Simulation summary

Within r²SCAN, AlSbTa6 [Pm-3] is found to have a K0 of 193 GPa.
The Ti vacancy (V_{Ti}) in CaHfO7Ti2 [P-1] (site multiplicity 2, Wyckoff letter i, coordinates 0.08, 0.48, 0.25) was studied in r2SCAN with HSE06 band edges, where its ZPL (e⁻ capture at q = 0) equals 2.73 eV, its relaxation energy for electron capture in charge state 0 equals 1.23 eV, its avg. phonon energy (e⁻ capture at q = 0) equals 62 meV, its HR factor S, lower limit (e⁻ capture, charge state 0) equals 19.7, its classical barrier for nonradiative electron capture in the 0 charge state equals 0.46 eV and its peak photon energy emitted if electron capture by the 0 charge state is radiative equals 1.50 eV.
Electron transport in Cd2HgS3 [Cmc2_1] was studied in r2SCAN + SOC, where its highest power factor normalised by the relaxation time at room temperature equals 1.4 ×10¹⁰ W/(m K² s), its highest power factor normalised by the relaxation time at 600 K equals 3.7 ×10¹⁰ W/(m K² s) and its highest power factor normalised by the relaxation time at 900 K equals 6.7 ×10¹⁰ W/(m K² s).
Within HSE, GaGe2NiSr [I4mm] is found to have a calculated band gap of 0.00 eV.
FeO24P6Sn2Ti3 [P1] was studied in r2SCAN+U, where its Sn 5p electron count per atom (filled states) equals 0.9, its normalized first moment of the occupied Sn 5p projected density of states about the VBM equals -4.84 eV, its P 3p electron count per atom (filled states) equals 1.0, its normalized first moment of the occupied P 3p projected density of states about the VBM equals -7.30 eV, its O 2p electron count per atom (filled states) equals 5.0 and its normalized first moment of the occupied O 2p projected density of states about the VBM equals -5.08 eV.
Mg2TiZn6 [P6/mmm] was studied in r²SCAN, where its intensity reflection coefficient at 450 nm equals 67 %, its intensity reflection coefficient at 550 nm equals 65 %, its intensity reflection coefficient at 633 nm equals 66 % and its intensity reflection coefficient at 650 nm equals 67 %.
B1 MgSe was studied in r2SCAN shifted to the HSE06 gap, where its direct absorption onset at α = 10 μm⁻¹ equals 4.39 eV, its direct absorption coefficient at 589 nm equals 0.00 per μm and its ideal solar cell efficiency for a 0.5 μm thick absorber with direct absorption only equals 0.7 %.
FeGe3La [I4mm] was studied in PBEsol+DMFT, where its largest persistent d-electron local moment in the paramagnet equals 0.248 Bohr magnetons, its largest instantaneous d-shell magnetic moment equals 1.708 Bohr magnetons and its quasiparticle mass enhancement equals 1.257.
Antisite O on the F sublattice (O_{F}) in AlBBaF2O3 [P-62c] was studied in r2SCAN with HSE06 band edges, where its ZPL (e⁻ capture at q = 0) equals 5.40 eV, its relaxation energy for electron capture in charge state 0 equals 1.64 eV, its avg. phonon energy (e⁻ capture at q = 0) equals 61 meV, its HR factor S, lower limit (e⁻ capture, charge state 0) equals 26.7, its classical barrier for nonradiative electron capture in the 0 charge state equals 2.16 eV and its peak photon energy emitted if electron capture by the 0 charge state is radiative equals 3.76 eV.
Within r²SCAN, AgMg3Pt [Cmcm] is found to have a rigidity modulus of 28.2 GPa, a Young's modulus (Y) of 74.5 GPa, a Poisson's coefficient ν of 0.32, a calculated density of 7.11 g cm⁻³, a bulk modulus of elasticity of 61.6 GPa and an elastic anisotropy (universal index) of 8.2.
Within r²SCAN, As2Cr2Sr [I4/mmm] is found to have a volume dependence of the magnetic moment, ∂ln m/∂ln V of 0.45 and a bulk modulus of elasticity of 57.5 GPa.
Within r2SCAN shifted to the HSE06 gap, RaSrTa2O7 [Immm] is found to have a static refractive index n(0) of 2.02, an electronic dielectric constant of 4.07, a 589 nm refractive index of 2.06, a long-wavelength Δn of 0.030, a Δn(589 nm) of 0.029 and an Abbe number Vd of 32.
Within r²SCAN, D019 Fe3Ge [P6_3/mmc] (remark: metallic, and in good metals electrons carry most of the heat) is found to have a carrier thermal conductivity LσT at room temperature calculated with PBEsol of 39 W m⁻¹ K⁻¹, a Pugh's ductility index (B/G) of 2.52, a vl of 5.14 km s⁻¹, a shear wave velocity of 2.62 km s⁻¹, a mean sound speed of 2.93 km s⁻¹, a Debye characteristic temperature of 379 K and a minimum phonon thermal conductivity of 1.1 W m⁻¹ K⁻¹.
CaFeNP [P4/nmm] was studied in r²SCAN, where its minimum optical phonon frequency ω_min at the Γ point (imaginary modes negative) equals 160.8 1/cm.
F5MoZn [C2/c] was studied in r2SCAN+U (remark: elastically unstable), where its elastic modulus c46 equals 25.6 GPa.
Within r²SCAN, B2Fe2Pt (101) [Cmmm] is found to have a vacuum work function of 5.03 eV.
Within r²SCAN, Sc [Fm-3m] is found to have an ε′(633 nm) of -1.4 and an imaginary part of the dielectric function at 633 nm of 11.
Ag2Bi3Sr3 [Cmcm] was studied in r2SCAN+rVV10, where its CIELAB lightness L* equals 71, its CIELAB a* equals 1, its b* (CIELAB color) equals -6 and its CIELAB chroma C* equals 6.
A substitutional F impurity at the Te site (F_{Te}) in Ga2S2Te [I4_1md] was studied in DD-RSH-CAM, where its charge-state transition level (+/0) referenced to the VBM equals 1.71 eV, its charge-state transition level (+/0) under the CBM equals 1.77 eV, its charge-state transition level (0/-) referenced to the VBM equals 1.89 eV and its charge-state transition level (0/-) under the CBM equals 1.60 eV.
Nb3Si4Ti2 [P2_1/c] was studied in r²SCAN, where its CIELAB lightness L* equals 76, its CIELAB a* equals 0.00, its b* (CIELAB color) equals 3 and its CIELAB chroma C* equals 3.
Within r²SCAN, GeMoO4 [Cc] (remark: the magnetic order is undecided) is found to have a highest magnetic moment on any atom of 0.15 Bohr magnetons, a magnetisation μ0M of 0.00 T and a lowest energy among non-FM spin configurations, referenced to FM of 0.0 meV per magnetic atom.
CdCrS4Sn [Imma] was studied in r²SCAN, where its density of states at the Fermi energy including spin-orbit interaction equals 0.24 per eV per atom.
Within r²SCAN, BaZnAsH [P3m1] is found to have an electron effective mass in the ab plane of 0.14 m0 and an electron mass parallel to the c-axis of 1.9 m0.
Within r²SCAN, NiPPd [P-62m] is found to have an electron-phonon coupling strength of 0.59, a percentage of the electron-phonon coupling constant λ from the three lowest branches of 30 %, a critical temperature for superconductivity of 1.9 K, a Tc^aniso of 2.1 K, a superconducting transition temperature from the McMillan formula of 2.3 K and a critical temperature Tc estimated with the Allen–Dynes equation of 2.4 K.
K2Na2Nb2O13Sm4 [C2/c] was studied in r²SCAN, where its mean net atomic charge of K from Bader analysis equals 0.85 e, its mean net atomic charge of Na from Bader analysis equals 0.87 e, its mean net atomic charge of Sm from Bader analysis equals 2.19 e, its mean net atomic charge of Nb from Bader analysis equals 2.70 e and its mean net atomic charge of O from Bader analysis equals -1.35 e.
Within r2SCAN+D3(BJ), ordered In0.75Ga0.25Se [R3m] (ε_biax = +1.5% in the (0001) plane) is found to have a lattice parameter along the a axis of 4.011 Å, a cell parameter along the c axis of 49.60 Å, a calculated density of 5.263 g cm⁻³, a mean NN distance of 2.612 Å, a shortest Ga–neighbor distance in the first coordination shell of 2.541 Å and a first-shell Ga bond distance (max.) of 2.618 Å.
Within r²SCAN, CuU2Si2O10(OH)2·6H2O [P-1] is found to have a magnitude of the Cu spin magnetic moment with spin-orbit coupling of 0.73 Bohr magnetons and a net spin magnetisation including spin-orbit coupling of 1.00 μB per formula unit.
AsMg2Rh5Si2 [P4/mbm] was studied in r²SCAN, where its atomic volume equals 14.7 Å^3/atom.
Within r2SCAN+rVV10, C10H10N4 [P-1] is found to have a mean net atomic charge of C from Bader analysis of 0.44 e, a mean net atomic charge of H from Bader analysis of 0.07 e and a mean net atomic charge of N from Bader analysis of -1.28 e.
FeGaN8 [P-1] was studied in r²SCAN, where its density of electronic states g(E) within roughly 0.4 eV on either side of the Fermi level equals 0.209 states/eV per atom and its highest Γ-point phonon frequency of the simulation cell equals 1209 1/cm.
Within r2SCAN+rVV10, a-Hf–Si–Y–O (22.1 at.% Hf, 7.5 at.% Si, 4.4 at.% Y and 65.9 at.% O) (remark: a learned potential made the glass) is found to have a high-frequency dielectric constant ε∞ of 3.83 and a static dielectric constant of 15.2.
Within r²SCAN, Mo2Nb3W2 [R-3m] is found to have an ε′(633 nm) of -4.5 and an imaginary part of the dielectric function at 633 nm of 26.